First-principles data

Formula	Symmetry	Functional	Result
rhombohedral BaZn2P2O8	R-3	r2SCAN	unit-cell volume (hexagonal axes, Z = 3) 474.6 Å³
orthorhombic AgSH	Fdd2	r2SCAN	conventional cell volume (48 atoms) 895.7 Å³
tetragonal Bi2GaLa	P4/mmm	r2SCAN+rVV10	unit cell volume (Z = 1) 112.3 Å³; volume per atom 28.08 Å³
trigonal BiBe2Cl	P3m1	RPBE+D3	unit cell volume 84.17 Å³; number of atoms in the cell 4